PBEsol+DMFT gives intermetallic RhPd$_{4}$Zn$_{5}$ (space group P4/mmm, No. 123) (uniaxially strained by +3% along [001]) a maximum long-time d-shell magnetic moment in the paramagnetic phase of 0.030 μB, a highest instantaneous on-site magnetic moment of the d electrons of 0.991 μB and a m*/m$_{band}$ of 1.016.
PBEsol+DMFT predicts that the lithium scandium nickel silicide LiScNiSi (space group F$\bar{4}$3m, No. 216) has a maximum long-time d-shell magnetic moment in the paramagnetic phase of 0.017 μB and a highest instantaneous on-site magnetic moment of the d electrons of 0.997 μB.
PBEsol+DMFT gives MnRuZn4 (space group Immm) (remark: not the ground state) a maximum long-time d-shell magnetic moment in the paramagnetic phase of 3.380 μB and a highest instantaneous on-site magnetic moment of the d electrons of 3.528 μB.
PBEsol+DMFT predicts that intermetallic VPd$_{5}$ (space group Cmmm, No. 65) ((100)-plane biaxial strain: -2.4%, cell clamped out of plane) has a maximum long-time d-shell magnetic moment in the paramagnetic phase of 0.937 μB, a highest instantaneous on-site magnetic moment of the d electrons of 2.098 μB and a m*/m$_{band}$ of 1.572.
PBEsol+DMFT predicts that the (1 0 0) surface plane of barium vanadium nitride BaVN$_{3}$ (space group Cmcm, No. 63) (6.4 Å thin film) has a maximum long-time d-shell magnetic moment in the paramagnetic phase of 0.920 μB and a highest instantaneous on-site magnetic moment of the d electrons of 1.761 μB.
PBEsol+DMFT gives Heusler FeCo$_{2}$Ge (uniaxially strained by +1.2% along [110]) a maximum long-time d-shell magnetic moment in the paramagnetic phase of 2.567 μB and a highest instantaneous on-site magnetic moment of the d electrons of 2.756 μB.
PBEsol+DMFT predicts that TiCo2Pt (space group Cmmm) has a maximum long-time d-shell magnetic moment in the paramagnetic phase of 0.439 μB, a highest instantaneous on-site magnetic moment of the d electrons of 1.594 μB and a m*/m$_{band}$ of 1.736.
PBEsol+DMFT predicts that the manganese aluminum germanide Mn$_{6}$Al$_{5}$Ge (space group Cmmm, No. 65) has a maximum long-time d-shell magnetic moment in the paramagnetic phase of 1.997 μB and a highest instantaneous on-site magnetic moment of the d electrons of 2.595 μB.
PBEsol+DMFT predicts that TaNb3B4 (space group Cm) has a maximum long-time d-shell magnetic moment in the paramagnetic phase of 0.057 μB, a highest instantaneous on-site magnetic moment of the d electrons of 1.682 μB and a m*/m$_{band}$ of 1.051.
PBEsol+DMFT predicts that the gadolinium cobalt germanide GdCo$_{2}$Ge$_{2}$ (space group I4/mmm, No. 139) (remark: not the ground state) has a maximum long-time d-shell magnetic moment in the paramagnetic phase of 0.204 μB, a highest instantaneous on-site magnetic moment of the d electrons of 1.413 μB and a m*/m$_{band}$ of 1.329.
PBEsol+DMFT gives FeOBr (space group P2/c, No. 13) a maximum long-time d-shell magnetic moment in the paramagnetic phase of 4.733 μB and a highest instantaneous on-site magnetic moment of the d electrons of 4.757 μB.
PBEsol+DMFT predicts that a neutral vacant Ga site in intermetallic Fe$_{3}$Ga (space group Pm$\bar{3}$n, No. 223) (simulation box of 32 atoms) has a maximum long-time d-shell magnetic moment in the paramagnetic phase of 1.847 μB and a highest instantaneous on-site magnetic moment of the d electrons of 2.404 μB.
PBEsol+DMFT gives intermetallic BaLa$_{2}$Fe (space group R3m, No. 160) a maximum long-time d-shell magnetic moment in the paramagnetic phase of 0.711 μB, a highest instantaneous on-site magnetic moment of the d electrons of 1.851 μB and a m*/m$_{band}$ of 1.328.
PBEsol+DMFT gives VPd7 (space group Fm-3m) a maximum long-time d-shell magnetic moment in the paramagnetic phase of 1.576 μB, a highest instantaneous on-site magnetic moment of the d electrons of 2.394 μB and a m*/m$_{band}$ of 1.635.
PBEsol+DMFT gives intermetallic VZn$_{2}$ (space group P6/mmm, No. 191) (in the VCu$_{2}$ lattice) a maximum long-time d-shell magnetic moment in the paramagnetic phase of 1.314 μB, a highest instantaneous on-site magnetic moment of the d electrons of 2.296 μB and a m*/m$_{band}$ of 2.367.
PBEsol+DMFT predicts that intermetallic Ti$_{2}$TaAl$_{3}$ (space group Cmmm, No. 65) has a maximum long-time d-shell magnetic moment in the paramagnetic phase of 0.206 μB, a highest instantaneous on-site magnetic moment of the d electrons of 1.632 μB and a m*/m$_{band}$ of 1.165.